{"formula": "SnPAsO6", "sg": "P312", "xc": "HSE06 hybrid DFT", "cell volume V (9 atoms) [Å³]": 104.7}
{"formula": "V5Co", "sg": "Cmmm", "xc": "SevenNet-l3i5 (machine-learned potential)", "volume of the conventional unit cell (12 atoms) [Å³]": 154.9}
{"formula": "pyrochlore La2Hf2O7", "sg": "Fd-3m", "xc": "r2SCAN meta-GGA", "conventional cell volume [Å³]": 1250, "number of atoms in the cell": 88}
{"formula": "MgPb3SeTe3", "sg": "R3m", "xc": "vdW-DF-C09", "unit cell volume (hexagonal axes) [Å³]": 936.0, "number of atoms in the cell": 24}
{"formula": "InCuO", "sg": "Cmme", "xc": "DFT-LDA", "unit cell volume [Å³]": 193.1, "number of atoms in the cell": 12}
{"formula": "Ni2Al3", "sg": "I4/mmm", "xc": "MACE-MPA-0 (machine-learned potential)", "volume of the conventional unit cell [Å³]": 126.6, "number of atoms in the cell": 10}
{"formula": "ordered CaAuAs0.5P0.5", "sg": "P3m1", "xc": "HSE06 hybrid DFT", "cell volume (6 atoms) [Å³]": 129.7}
{"formula": "BeHgZnS3", "sg": "Imm2", "xc": "PET-OMAD-S (machine-learned potential)", "cell volume V [Å³]": 229.6, "number of formula units Z": 2}
{"formula": "Ti2OsIr2Ge2", "sg": "F-43m", "xc": "r2SCAN meta-GGA", "unit-cell volume [Å³]": 1733, "number of formula units Z": 16}
{"formula": "Ca2BN2F", "sg": "Pnma", "xc": "r2SCAN meta-GGA", "unit cell volume (Z = 4) [Å³]": 332.2}
{"formula": "RbI2", "sg": "C2/m", "xc": "DFT (PBEsol)", "unit cell volume (12 atoms) [Å³]": 572.0, "volume per atom [Å³]": 47.67}
{"formula": "K3SbSe4", "sg": "I-43m", "xc": "DFT (PBE)", "unit cell volume [Å³]": 542.6, "number of formula units Z": 2}
{"formula": "PtGe", "sg": "P-6m2", "xc": "DFT (PBEsol)", "unit cell volume [Å³]": 72.89, "number of formula units Z": 2, "volume per atom [Å³]": 18.22}
{"formula": "ScZr2NbC4", "sg": "Imma", "xc": "DFT (PBEsol)", "unit cell volume [Å³]": 386.3, "number of atoms in the cell": 32, "volume per atom [Å³]": 12.07}
{"formula": "Cu2HgGeS4", "sg": "Fmm2", "xc": "DFT (PBEsol)", "unit cell volume (Z = 4) [Å³]": 622.6}
{"formula": "Sn2SeS3", "sg": "P1", "xc": "DFT (PBEsol)", "conventional cell volume [Å³]": 170.0, "number of formula units Z": 1}
{"formula": "Ga2(BO3)F3", "sg": "P21212", "xc": "r2SCAN meta-GGA", "cell volume (Z = 2) [Å³]": 168.7}
{"formula": "TaN", "sg": "P63/mmc", "xc": "r2SCAN meta-GGA", "unit cell volume [Å³]": 42.39, "number of formula units Z": 2}
{"formula": "AuAgIn", "sg": "F-43m", "xc": "DFT-LDA", "unit cell volume [Å³]": 250.3, "number of formula units Z": 4, "volume per atom [Å³]": 20.86}
{"formula": "CoWO4·H2O", "sg": "P-1", "xc": "r²SCAN+U", "cell volume (18 atoms) [Å³]": 212.9}
{"formula": "TlTaO4", "sg": "P2/c", "xc": "vdW-DF3-opt2", "volume of the conventional unit cell (Z = 2) [Å³]": 155.9, "volume per atom [Å³]": 12.99}
{"formula": "LiB", "sg": "R-3m", "xc": "r²SCAN+rVV10", "unit cell volume (hexagonal axes) [Å³]": 135.5, "number of atoms in the cell": 12, "volume per atom [Å³]": 11.29}
{"formula": "TiSnWO7", "sg": "P-1", "xc": "r2SCAN meta-GGA", "volume of the unit cell [Å³]": 230.8, "number of formula units Z": 2}
{"formula": "In3Ga3AsN5", "sg": "Pm", "xc": "PET-MAD-S 1.6 (machine-learned potential)", "unit cell volume [Å³]": 373.3, "number of atoms in the cell": 24}
{"formula": "CsRuCuAs2", "sg": "I-4m2", "xc": "r2SCAN meta-GGA", "unit-cell volume (Z = 2) [Å³]": 241.0}
{"formula": "BeGeN2", "sg": "Pmc21", "xc": "r2SCAN meta-GGA", "conventional cell volume (Z = 2) [Å³]": 73.44}
{"formula": "InAg7S4", "sg": "C2/m", "xc": "DFT (PBEsol)", "unit-cell volume (Z = 2) [Å³]": 559.2}
{"formula": "MgZn5O6", "sg": "P3m1", "xc": "rigid-ion Morse (force field)", "cell volume V (Z = 1) [Å³]": 140.4}
{"formula": "CaZr2ON2", "sg": "P4/nmm", "xc": "r2SCAN meta-GGA", "unit cell volume [Å³]": 150.1, "number of formula units Z": 2, "volume per atom [Å³]": 12.51}
{"formula": "Cd3In2GaP3Se3", "sg": "Cm", "xc": "r2SCAN meta-GGA", "unit cell volume (Z = 2) [Å³]": 625.2, "volume per atom [Å³]": 26.05}
{"formula": "Ag3In2Ge", "sg": "P6/mmm", "xc": "MACE-MPA-0 (machine-learned potential)", "unit cell volume [Å³]": 138.1, "number of formula units Z": 1}
{"formula": "LiBaMnO3", "sg": "C2/m", "xc": "r²SCAN+U", "volume of the conventional unit cell [Å³]": 639.4, "number of formula units Z": 8}